{"compound": "WMo3Te4Se4", "space_group": "P3m1", "method": "r²SCAN+rVV10", "formation energy from the elements [eV/atom]": -0.46}